Computed values

| Crystal | Space group | Functional | ΔH_f [eV/atom] |
|---|---|---|---|
| potassium silicide K₄Si₂₃ | Pm3̄n, no. 223 | BEEF-vdW | 0.0 |